Calculations on beta-Ag$_{2}$MoO$_{4}$ with r2SCAN meta-GGA (remark: the highest polar mode's) yield a TO phonon at Γ of 783 cm⁻¹. With revPBE+D3, we obtain for cubic Al$_{2}$Mg$_{3}$O$_{12}$Si$_{3}$ (space group #230) (remark: the highest polar mode's) a TO phonon at Γ of 955 cm⁻¹.